| compound | symmetry | functional | result |
|---|---|---|---|
| GaO8PaV2 | Cmmm | DFT (r2SCAN) | 4s orbital population per Ga atom (occupied states) 0.5; occupied Ga 4s band centre relative to the VBM -7.55 eV; 4p orbital population per Ga atom (occupied states) 0.7; occupied Ga 4p band centre relative to the VBM -5.46 eV; 6d orbital population per Pa atom (occupied states) 1.5; occupied Pa 6d band centre relative to the VBM -4.94 eV |
| Te3Zr | Cmcm | r2SCAN+rVV10 | 4d orbital population per Zr atom (occupied states) 3.0; occupied Zr 4d band center relative to the Fermi level -2.38 eV; 5s orbital population per Te atom (occupied states) 1.8; occupied Te 5s band center relative to the Fermi level -11.10 eV; 5p orbital population per Te atom (occupied states) 4.2; occupied Te 5p band center relative to the Fermi level -2.72 eV |
| ScRh5Ga4 | P4/mmm | DFT (r2SCAN) | 3d orbital population per Sc atom (occupied states) 1.8; occupied Sc 3d band center relative to the Fermi level -3.08 eV; 4d orbital population per Rh atom (occupied states) 8.4; occupied Rh 4d band center relative to the Fermi level -3.19 eV; 4s orbital population per Ga atom (occupied states) 1.0; occupied Ga 4s band center relative to the Fermi level -8.13 eV |
| InGaSiF6 | P3m1 | DFT (r2SCAN) | 4p orbital population per Ga atom (occupied states) 0.5; occupied Ga 4p band centre relative to the VBM -3.75 eV; 3p orbital population per Si atom (occupied states) 0.7; occupied Si 3p band centre relative to the VBM -6.30 eV; 2p orbital population per F atom (occupied states) 5.6; occupied F 2p band centre relative to the VBM -4.21 eV |
| Hf4Ni15Sn | P4/mmm | DFT (r2SCAN) | 5d orbital population per Hf atom (occupied states) 3.3; occupied Hf 5d band center relative to the Fermi level -3.55 eV; 3d orbital population per Ni atom (occupied states) 8.9; occupied Ni 3d band center relative to the Fermi level -2.30 eV; 5s orbital population per Sn atom (occupied states) 1.5; occupied Sn 5s band center relative to the Fermi level -8.86 eV |
| La4Ru | I41/amd | DFT (r2SCAN) | 5d orbital population per La atom (occupied states) 2.2; occupied La 5d band center relative to the Fermi level -1.26 eV; 4f orbital population per La atom (occupied states) 0.1; occupied La 4f band center relative to the Fermi level -1.60 eV; 4d orbital population per Ru atom (occupied states) 7.3; occupied Ru 4d band center relative to the Fermi level -2.40 eV |
| In3ScZr2 | Cmmm | DFT (r2SCAN) | 3d orbital population per Sc atom (occupied states) 1.9; occupied Sc 3d band center relative to the Fermi level -1.54 eV; 4d orbital population per Zr atom (occupied states) 3.1; occupied Zr 4d band center relative to the Fermi level -1.62 eV; 5s orbital population per In atom (occupied states) 1.1; occupied In 5s band center relative to the Fermi level -6.11 eV |
| MnNi2P | Pnma | DFT (r2SCAN) | 3d orbital population per Mn atom (occupied states) 5.6; occupied Mn 3d band center relative to the Fermi level -3.12 eV; 3d orbital population per Ni atom (occupied states) 8.9; occupied Ni 3d band center relative to the Fermi level -2.41 eV; 3p orbital population per P atom (occupied states) 4.0; occupied P 3p band center relative to the Fermi level -5.84 eV |